First-principles data

Calculations on CaCu2Pd3 in P6/mmm, no. 191 with r2SCAN meta-GGA yield a Fermi-level DOS projected onto Ca 3d orbitals (per eV per Ca atom) of 0.11, a Fermi-level DOS projected onto Pd 4d orbitals (per eV per Pd atom) of 0.37 and a Fermi-level DOS projected onto Cu 3d orbitals (per eV per Cu atom) of 0.11.
Calculations on Ga4NiSr in Cmcm, no. 63 with r2SCAN meta-GGA yield a Fermi-level DOS projected onto Sr 4d orbitals (per eV per Sr atom) of 0.29, a Fermi-level DOS projected onto Ni 3d orbitals (per eV per Ni atom) of 0.33, a Fermi-level DOS projected onto Ga 4s orbitals (per eV per Ga atom) of 0.056 and a Fermi-level DOS projected onto Ga 4p orbitals (per eV per Ga atom) of 0.25.
Calculations on α-AlCe3 with r2SCAN meta-GGA yield a Fermi-level DOS projected onto Ce 5d orbitals (per eV per Ce atom) of 0.62, a Fermi-level DOS projected onto Ce 4f orbitals (per eV per Ce atom) of 1.60 and a Fermi-level DOS projected onto Al 3p orbitals (per eV per Al atom) of 0.20.
Calculations on Ba3LaNb2O9 in P-3m1, no. 164 with r2SCAN meta-GGA yield a Fermi-level DOS projected onto Ba 5d orbitals (per eV per Ba atom) of 0.11, a Fermi-level DOS projected onto La 5d orbitals (per eV per La atom) of 0.41, a Fermi-level DOS projected onto La 4f orbitals (per eV per La atom) of 0.042, a Fermi-level DOS projected onto Nb 4d orbitals (per eV per Nb atom) of 1.41 and a Fermi-level DOS projected onto O 2p orbitals (per eV per O atom) of 0.043.
With r2SCAN meta-GGA, we obtain for HfPt2Sc in Cmcm, no. 63 a Fermi-level DOS projected onto Sc 3d orbitals (per eV per Sc atom) of 0.48, a Fermi-level DOS projected onto Hf 5d orbitals (per eV per Hf atom) of 0.63 and a Fermi-level DOS projected onto Pt 5d orbitals (per eV per Pt atom) of 0.15.
Calculations on B4ScV in P6/mmm, no. 191 with r2SCAN meta-GGA yield a Fermi-level DOS projected onto Sc 3d orbitals (per eV per Sc atom) of 0.25, a Fermi-level DOS projected onto V 3d orbitals (per eV per V atom) of 0.71 and a Fermi-level DOS projected onto B 2p orbitals (per eV per B atom) of 0.064.
Calculations on AuBaSi in P213, no. 198 with r2SCAN meta-GGA yield a Fermi-level DOS projected onto Ba 5d orbitals (per eV per Ba atom) of 0.36, a Fermi-level DOS projected onto Au 5d orbitals (per eV per Au atom) of 0.093 and a Fermi-level DOS projected onto Si 3p orbitals (per eV per Si atom) of 0.44.
Calculations on Cu5Pd in Amm2, no. 38 with r2SCAN meta-GGA yield a Fermi-level DOS projected onto Pd 4d orbitals (per eV per Pd atom) of 0.25 and a Fermi-level DOS projected onto Cu 3d orbitals (per eV per Cu atom) of 0.10.
With r2SCAN meta-GGA, we obtain for Au2SbSe in R-3m, no. 166 a Fermi-level DOS projected onto Au 5d orbitals (per eV per Au atom) of 0.15, a Fermi-level DOS projected onto Sb 5s orbitals (per eV per Sb atom) of 0.064, a Fermi-level DOS projected onto Sb 5p orbitals (per eV per Sb atom) of 0.47 and a Fermi-level DOS projected onto Se 4p orbitals (per eV per Se atom) of 0.45.
With r2SCAN meta-GGA, we obtain for MnNb5W4 in P4/mmm, no. 123 a Fermi-level DOS projected onto Nb 4d orbitals (per eV per Nb atom) of 0.46, a Fermi-level DOS projected onto W 5d orbitals (per eV per W atom) of 0.53 and a Fermi-level DOS projected onto Mn 3d orbitals (per eV per Mn atom) of 0.81.
With r2SCAN meta-GGA, we obtain for Al8Fe4Lu in I4/mmm, no. 139 a Fermi-level DOS projected onto Lu 5d orbitals (per eV per Lu atom) of 0.49, a Fermi-level DOS projected onto Lu 4f orbitals (per eV per Lu atom) of 0.003, a Fermi-level DOS projected onto Fe 3d orbitals (per eV per Fe atom) of 0.83 and a Fermi-level DOS projected onto Al 3p orbitals (per eV per Al atom) of 0.18.
With r2SCAN meta-GGA, we obtain for CNTi2 in P4/mmm, no. 123 a Fermi-level DOS projected onto Ti 3d orbitals (per eV per Ti atom) of 0.50, a Fermi-level DOS projected onto C 2p orbitals (per eV per C atom) of 0.13 and a Fermi-level DOS projected onto N 2p orbitals (per eV per N atom) of 0.091.
Calculations on O9Pu3Rb in P-1, no. 2 with r2SCAN+U yield a Fermi-level DOS projected onto Pu 6d orbitals (per eV per Pu atom) of 0.004, a Fermi-level DOS projected onto Pu 5f orbitals (per eV per Pu atom) of 0.18 and a Fermi-level DOS projected onto O 2p orbitals (per eV per O atom) of 0.027.
With r2SCAN+rVV10, we obtain for As2Ba2Pd in C2/m, no. 12 a Fermi-level DOS projected onto Ba 5d orbitals (per eV per Ba atom) of 0.23, a Fermi-level DOS projected onto Pd 4d orbitals (per eV per Pd atom) of 0.52, a Fermi-level DOS projected onto As 4s orbitals (per eV per As atom) of 0.013 and a Fermi-level DOS projected onto As 4p orbitals (per eV per As atom) of 0.62.
With r2SCAN meta-GGA, we obtain for Al3CaPt in Pnma, no. 62 a Fermi-level DOS projected onto Ca 3d orbitals (per eV per Ca atom) of 0.26, a Fermi-level DOS projected onto Pt 5d orbitals (per eV per Pt atom) of 0.14 and a Fermi-level DOS projected onto Al 3p orbitals (per eV per Al atom) of 0.26.
Calculations on Ce3O3S2 in Pnma, no. 62 with r2SCAN meta-GGA yield a Fermi-level DOS projected onto Ce 5d orbitals (per eV per Ce atom) of 0.030, a Fermi-level DOS projected onto Ce 4f orbitals (per eV per Ce atom) of 2.31, a Fermi-level DOS projected onto O 2p orbitals (per eV per O atom) of 0.019 and a Fermi-level DOS projected onto S 3p orbitals (per eV per S atom) of 0.038.
Calculations on Mn12P7V2 in P-6, no. 174 with r2SCAN meta-GGA yield a Fermi-level DOS projected onto V 3d orbitals (per eV per V atom) of 0.72, a Fermi-level DOS projected onto Mn 3d orbitals (per eV per Mn atom) of 0.38 and a Fermi-level DOS projected onto P 3p orbitals (per eV per P atom) of 0.057.
Calculations on Ir7PtRh2 in P-1, no. 2 with r2SCAN meta-GGA yield a Fermi-level DOS projected onto Rh 4d orbitals (per eV per Rh atom) of 1.15, a Fermi-level DOS projected onto Ir 5d orbitals (per eV per Ir atom) of 0.96 and a Fermi-level DOS projected onto Pt 5d orbitals (per eV per Pt atom) of 0.77.
With r2SCAN meta-GGA, we obtain for Ir2Mn in Cm, no. 8 a Fermi-level DOS projected onto Mn 3d orbitals (per eV per Mn atom) of 0.35 and a Fermi-level DOS projected onto Ir 5d orbitals (per eV per Ir atom) of 0.69.
Calculations on AlGe2Sc2 in C2/m, no. 12 with r2SCAN meta-GGA yield a Fermi-level DOS projected onto Sc 3d orbitals (per eV per Sc atom) of 0.57, a Fermi-level DOS projected onto Al 3p orbitals (per eV per Al atom) of 0.13, a Fermi-level DOS projected onto Ge 4s orbitals (per eV per Ge atom) of 0.011 and a Fermi-level DOS projected onto Ge 4p orbitals (per eV per Ge atom) of 0.12.
With r2SCAN meta-GGA, we obtain for RhSc2Si2 in P4/mbm, no. 127 a Fermi-level DOS projected onto Sc 3d orbitals (per eV per Sc atom) of 0.89, a Fermi-level DOS projected onto Rh 4d orbitals (per eV per Rh atom) of 0.36 and a Fermi-level DOS projected onto Si 3p orbitals (per eV per Si atom) of 0.14.
Calculations on Y2Au2GeSi in P3m1 with r2SCAN meta-GGA yield a Fermi-level DOS projected onto Y 4d orbitals (per eV per Y atom) of 0.50, a Fermi-level DOS projected onto Au 5d orbitals (per eV per Au atom) of 0.045, a Fermi-level DOS projected onto Ge 4s orbitals (per eV per Ge atom) of 0.011, a Fermi-level DOS projected onto Ge 4p orbitals (per eV per Ge atom) of 0.099 and a Fermi-level DOS projected onto Si 3p orbitals (per eV per Si atom) of 0.16.
With r2SCAN meta-GGA, we obtain for Ca2Ga3Pt4Sc in P-4m2, no. 115 a Fermi-level DOS projected onto Ca 3d orbitals (per eV per Ca atom) of 0.33, a Fermi-level DOS projected onto Sc 3d orbitals (per eV per Sc atom) of 0.63, a Fermi-level DOS projected onto Pt 5d orbitals (per eV per Pt atom) of 0.18, a Fermi-level DOS projected onto Ga 4s orbitals (per eV per Ga atom) of 0.052 and a Fermi-level DOS projected onto Ga 4p orbitals (per eV per Ga atom) of 0.43.
Calculations on IrMg2Ni3 in P63/mmc, no. 194 with r2SCAN meta-GGA yield a Fermi-level DOS projected onto Ni 3d orbitals (per eV per Ni atom) of 0.58 and a Fermi-level DOS projected onto Ir 5d orbitals (per eV per Ir atom) of 0.56.